Simulation summary

We ran r2SCAN on Al₂CaSr₂P₄ (space group C2/m) and found that its electron polaron coupling constant α is 0.839, its e⁻ polaron binding energy is 29 meV, its m*_pol (electron) is 0.39 m_0, its valence-band Fröhlich constant is 1.07, its hole-polaron binding energy Eb is 37 meV and its m_pol (holes) is 0.76 m_0.
When scandium sesquitelluride (space group P2₁/m) is calculated with r2SCAN+rVV10 and r2SCAN, the electron polaron coupling constant α is 0.731, the e⁻ polaron binding energy is 21 meV, the m*_pol (electron) is 0.78 m_0, the valence-band Fröhlich constant is 0.450, the hole-polaron binding energy Eb is 13 meV and the m_pol (holes) is 0.29 m_0.
When HoLiSe₂ (space group R3̄m) is calculated with r2SCAN, the electron polaron coupling constant α is 1.61, the e⁻ polaron binding energy is 54 meV, the m*_pol (electron) is 0.61 m_0, the valence-band Fröhlich constant is 2.30, the hole-polaron binding energy Eb is 76 meV and the m_pol (holes) is 1.5 m_0.
When Sn3O4 (space group P21/c) is calculated with r2SCAN+rVV10 and r2SCAN, the electron polaron coupling constant α is 1.07, the e⁻ polaron binding energy is 67 meV, the m*_pol (electron) is 0.68 m_0 and the average energy of the polar longitudinal-optic modes is 62 meV.
When half-Heusler TiRhSb (space group F-43m) is calculated with r2SCAN, the electron polaron coupling constant α is 0.314, the e⁻ polaron binding energy is 11 meV, the m*_pol (electron) is 0.70 m_0, the valence-band Fröhlich constant is 0.385, the hole-polaron binding energy Eb is 13 meV and the m_pol (holes) is 1.1 m_0.
We ran r2SCAN+rVV10 and r2SCAN on Cs2AgVS4 (space group Fddd) and found that its electron polaron coupling constant α is 6.19, its valence-band Fröhlich constant is 4.08, its hole-polaron binding energy Eb is 73 meV and its average energy of the polar longitudinal-optic modes is 17 meV.
When wollastonite-2M (monocalcium silicate) is calculated with r2SCAN, the electron polaron coupling constant α is 2.36, the e⁻ polaron binding energy is 167 meV, the m*_pol (electron) is 0.80 m_0 and the average energy of the polar longitudinal-optic modes is 68 meV.
We ran r2SCAN on Mg2C3 (space group Pnnm) and found that its electron polaron coupling constant α is 1.11, its e⁻ polaron binding energy is 84 meV, its m*_pol (electron) is 0.74 m_0, its valence-band Fröhlich constant is 1.79, its hole-polaron binding energy Eb is 138 meV and its average energy of the polar longitudinal-optic modes is 75 meV.
When behierite (tantalum orthoborate) is calculated with r2SCAN, the electron polaron coupling constant α is 3.81, the valence-band Fröhlich constant is 2.40, the hole-polaron binding energy Eb is 238 meV, the m_pol (holes) is 3.3 m_0 and the average energy of the polar longitudinal-optic modes is 95 meV.
When Sr3MoO6 (space group P21/c) is calculated with r2SCAN, the electron polaron coupling constant α is 3.24, the e⁻ polaron binding energy is 216 meV, the m*_pol (electron) is 2.4 m_0 and the average energy of the polar longitudinal-optic modes is 64 meV.
We ran r2SCAN on Sr2Ag2TeSeF2 (space group P4mm) and found that its electron polaron coupling constant α is 1.50, its e⁻ polaron binding energy is 38 meV, its m*_pol (electron) is 0.38 m_0 and its average energy of the polar longitudinal-optic modes is 25 meV.
We ran r2SCAN+rVV10 and r2SCAN on ZrBa₆S₈ (space group Fm3̄m) and found that its electron polaron coupling constant α is 2.44, its e⁻ polaron binding energy is 83 meV, its m*_pol (electron) is 1.2 m_0 and its average energy of the polar longitudinal-optic modes is 33 meV.
When Ti₃La₄O₁₂ (space group R3̄) is calculated with r2SCAN, the electron polaron coupling constant α is 4.52, the e⁻ polaron binding energy is 337 meV and the average energy of the polar longitudinal-optic modes is 71 meV.
When CdCu₂GeSeS₃ (space group Cm) is calculated with r2SCAN, the electron polaron coupling constant α is 0.210, the e⁻ polaron binding energy is 6.1 meV, the m*_pol (electron) is 0.12 m_0, the valence-band Fröhlich constant is 0.544, the hole-polaron binding energy Eb is 16 meV and the average energy of the polar longitudinal-optic modes is 29 meV.
We ran r2SCAN+rVV10 and r2SCAN on Ge₃TeSe₂ (space group P3m1) and found that its electron polaron coupling constant α is 0.309, its e⁻ polaron binding energy is 6.5 meV, its valence-band Fröhlich constant is 0.281, its hole-polaron binding energy Eb is 5.8 meV, its m_pol (holes) is 0.28 m_0 and its average energy of the polar longitudinal-optic modes is 21 meV.
We ran r2SCAN on CaTi₂O₁₀P₂ (space group Fdd2) and found that its electron polaron coupling constant α is 5.56, its valence-band Fröhlich constant is 4.18, its hole-polaron binding energy Eb is 304 meV, its m_pol (holes) is 5.4 m_0 and its average energy of the polar longitudinal-optic modes is 68 meV.
We ran r2SCAN on CuLa₃O₂S₃ (space group Pnma) and found that its electron polaron coupling constant α is 2.24, its e⁻ polaron binding energy is 94 meV, its m*_pol (electron) is 2.1 m_0, its valence-band Fröhlich constant is 1.86, its hole-polaron binding energy Eb is 77 meV and its m_pol (holes) is 1.2 m_0.
When Rb4CdV5O15Cl (space group P4) is calculated with r2SCAN, the electron polaron coupling constant α is 14.1, the valence-band Fröhlich constant is 11.7 and the average energy of the polar longitudinal-optic modes is 42 meV.
When silicon monophosphide (space group R3̄m) is calculated with r2SCAN+rVV10 and r2SCAN, the electron polaron coupling constant α is 0.076, the e⁻ polaron binding energy is 4.7 meV, the m*_pol (electron) is 0.39 m_0, the valence-band Fröhlich constant is 0.091, the hole-polaron binding energy Eb is 5.7 meV and the m_pol (holes) is 0.44 m_0.
We ran r2SCAN on MgAg₂SiS₄ (space group I4̄) and found that its electron polaron coupling constant α is 0.588, its e⁻ polaron binding energy is 24 meV, its m*_pol (electron) is 0.28 m_0, its valence-band Fröhlich constant is 1.28, its hole-polaron binding energy Eb is 52 meV and its m_pol (holes) is 1.5 m_0.
When Rb2In2B2P4O16(OH)2 (space group P-1) is calculated with r2SCAN, the electron polaron coupling constant α is 2.73, the e⁻ polaron binding energy is 177 meV, the m*_pol (electron) is 1.1 m_0 and the average energy of the polar longitudinal-optic modes is 62 meV.
When vanadium dioxide fluoride (space group Pnma) is calculated with r2SCAN+rVV10 and r2SCAN, the electron polaron coupling constant α is 4.17, the e⁻ polaron binding energy is 333 meV, the valence-band Fröhlich constant is 3.94, the hole-polaron binding energy Eb is 316 meV and the average energy of the polar longitudinal-optic modes is 75 meV.
When AgCs₂I₃ (space group Pnma) is calculated with r2SCAN+rVV10 and r2SCAN, the electron polaron coupling constant α is 2.33, the e⁻ polaron binding energy is 29 meV, the m*_pol (electron) is 0.56 m_0, the valence-band Fröhlich constant is 4.83, the hole-polaron binding energy Eb is 62 meV and the average energy of the polar longitudinal-optic modes is 12 meV.
We ran r2SCAN+rVV10 and r2SCAN on Zn5Te4Se (space group P3m1) and found that its electron polaron coupling constant α is 0.339, its e⁻ polaron binding energy is 9.0 meV, its m*_pol (electron) is 0.19 m_0, its valence-band Fröhlich constant is 0.771 and its hole-polaron binding energy Eb is 21 meV.
We ran r2SCAN+rVV10 and r2SCAN on SrLaSbTe (space group R3m) and found that its electron polaron coupling constant α is 0.835, its e⁻ polaron binding energy is 17 meV, its m*_pol (electron) is 0.37 m_0, its valence-band Fröhlich constant is 0.979, its hole-polaron binding energy Eb is 20 meV and its m_pol (holes) is 0.62 m_0.
We ran r2SCAN on CuLi₂Sb (space group F4̄3m) and found that its electron polaron coupling constant α is 0.336, its e⁻ polaron binding energy is 11 meV, its m*_pol (electron) is 0.48 m_0, its valence-band Fröhlich constant is 0.257, its hole-polaron binding energy Eb is 8.2 meV and its m_pol (holes) is 0.24 m_0.
When BaGeB₂O₆ (space group R3̄) is calculated with r2SCAN, the electron polaron coupling constant α is 4.39, the e⁻ polaron binding energy is 258 meV, the m*_pol (electron) is 4.3 m_0, the valence-band Fröhlich constant is 6.31 and the average energy of the polar longitudinal-optic modes is 57 meV.
We ran r2SCAN on ZrSc₂CaO₆ (space group R3) and found that its electron polaron coupling constant α is 5.83, its valence-band Fröhlich constant is 4.47, its hole-polaron binding energy Eb is 393 meV and its average energy of the polar longitudinal-optic modes is 82 meV.
We ran r2SCAN+rVV10 and r2SCAN on ErO₂H₂Cl (space group P2₁/m) and found that its electron polaron coupling constant α is 3.37, its e⁻ polaron binding energy is 169 meV, its m*_pol (electron) is 2.1 m_0, its valence-band Fröhlich constant is 4.42, its hole-polaron binding energy Eb is 226 meV and its average energy of the polar longitudinal-optic modes is 48 meV.
We ran r2SCAN+rVV10 and r2SCAN on thallium vanadium sulfide (space group I4̄3m) and found that its electron polaron coupling constant α is 2.78, its e⁻ polaron binding energy is 53 meV, its m*_pol (electron) is 2.6 m_0, its valence-band Fröhlich constant is 2.79, its hole-polaron binding energy Eb is 54 meV and its m_pol (holes) is 2.6 m_0.
When germanium(II) oxide (space group Pca2₁) is calculated with r2SCAN+rVV10 and r2SCAN, the electron polaron coupling constant α is 1.36, the e⁻ polaron binding energy is 93 meV, the m*_pol (electron) is 1.2 m_0, the valence-band Fröhlich constant is 1.49, the hole-polaron binding energy Eb is 102 meV and the m_pol (holes) is 1.4 m_0.
When lithium hexafluorotitanate (space group P4₂/mnm) is calculated with r2SCAN, the electron polaron coupling constant α is 20.2, the valence-band Fröhlich constant is 8.11 and the average energy of the polar longitudinal-optic modes is 75 meV.